Calculated properties

r2SCAN+rVV10 gives the (10-11) surface of B3AsP2 (space group P3m1) (remark: may be polar) a γ_surf of 2.1 J/m².

HSE06 with spin–orbit coupling gives Bi2Ge3Te6 (space group R-3m) a S (undoped, 300 K) of 204 μV/K.

r2SCAN+D3(BJ) gives an ultrathin sheet of WMo2Se4Te2 (space group Cm, #8) (2 layers thick) a cleavage energy Ecl of 0.5 J/m².

MACE-MPA-0 (machine-learned potential) gives BaScCuTe2Se (space group Cmc2_1, #36) an atomic volume of 28 Å^3/atom.

HSE06 hybrid DFT gives a (110)-oriented AgGaSeS surface (space group Cc, #9) (Ag-terminated, with Se beneath, from the bulk band edges) a valence band maximum below the vacuum level of 5.8 eV.

r2SCAN with HSE06 band edges gives a nitrogen-for-sulfur substitution (NS) in ordered Al2CSe0.5S0.5 (space group I-4, #82) (growth conditions giving the lowest defect formation energy) (remark: further charges may be stable) a charge-state 0 formation energy (EF at the VB maximum) of 3.36 eV and a charge-state -1 formation energy (EF at the VB maximum) of 3.83 eV.

r2SCAN meta-GGA gives WSi2N4 (space group P6_3/mmc, #194) an atomic volume of 10 Å^3/atom.

HSE06 hybrid DFT predicts that an aluminum–aluminum defect pair (AlGe–AlGe) in alpha-quartz GeO2 (space group P3_121, #152) (remark: the host may rearrange around Al_Ge–Al_Ge(+1); a lower state of Al_Ge–Al_Ge(+1) may be missing; the host may rearrange around Al_Ge–Al_Ge(0)) has a metastable (0/+) donor level above the valence band of 1.51 eV and a metastable (0/+) donor level below the conduction band of 3.95 eV.